Zr2Sn3Se10 (C2/m) by rVV10 => unit cell volume (Z = 2) 806.2 Å³